First-principles data

Task: estimate the DFT-PBEsol result for CdHgZn$_{2}$Te$_{3}$Se (space group Cm).
Answer: polycrystalline shear wave velocity 1.678 km/s and Debye temperature from elastic wave velocities 181.2 K

Q: What does PET-OMat-S (machine-learned potential) give for intermetallic Sr$_{6}$AgPt (space group P-3)?
A: The polycrystalline shear wave velocity is 1.611 km/s and the Debye temperature from elastic wave velocities is 149.7 K.

Task: estimate the HSE12s+SOC result for the lutetium indium gallium nitride Lu$_{2}$InGaN$_{4}$ (space group Amm2).
Answer: polycrystalline shear wave velocity 2.447 km/s and Debye temperature from elastic wave velocities 332.2 K

Task: estimate the DFT-PBEsol result for intermetallic NiAl (space group Pmmn).
Answer: polycrystalline shear wave velocity 3.108 km/s and Debye temperature from elastic wave velocities 451.3 K

Q: What does PET-OMAD-S (machine-learned potential) give for Y$_{4}$N$_{2}$Br$_{3}$Cl$_{3}$ (space group Cm)?
A: The polycrystalline shear wave velocity is 1.680 km/s and the Debye temperature from elastic wave velocities is 191.4 K.

Task: estimate the PET-MAD-S 1.6 (machine-learned potential) result for Cu$_{2}$Al$_{2}$Te$_{2}$SeS (space group P1).
Answer: polycrystalline shear wave velocity 2.377 km/s and Debye temperature from elastic wave velocities 276.5 K

Q: What does DFT-PBEsol give for BaSrGe4Sb4 (space group P2/m)?
A: The polycrystalline shear wave velocity is 2.176 km/s and the Debye temperature from elastic wave velocities is 235.8 K.

Q: What does DFT (r2SCAN) give for InAl$_{2}$P$_{2}$As (space group Imm2)?
A: The polycrystalline shear wave velocity is 3.420 km/s and the Debye temperature from elastic wave velocities is 399.4 K.